| crystal | space group | method | result |
|---|---|---|---|
| AgSe | F4̄3m | PBE | volume of the unit cell (Z = 4) 212.2 Å³; volume per atom 26.52 Å³ |
| chalcopyrite cadmium silicon phosphide | - | PBEsol | volume of the unit cell 334.5 Å³; number of formula units Z 4 |
| Ti₅Sn₂S₁₂ | C2/m | r2SCAN+rVV10 | unit-cell volume 827.6 Å³; number of atoms in the cell 38 |
| rutile germanium dioxide | P4₂/mnm | revPBE | cell volume (Z = 2) 61.36 Å³ |
| Ag₂CuIn₂ | I4mm | r2SCAN+rVV10 | unit cell volume 184.4 Å³; number of formula units Z 2; volume per atom 18.44 Å³ |
| Nb₂SSi | P6₃/mmc | PBEsol | volume of the unit cell (Z = 2) 126.4 Å³; volume per atom 15.80 Å³ |
| AlB₅As₆ | P6̄m2 | PBE+D3(BJ) | volume of the unit cell 233.8 Å³; number of atoms in the cell 12 |
| Mn₃Sn | P6₃/mmc | PBE | unit-cell volume 110.8 Å³; number of formula units Z 2 |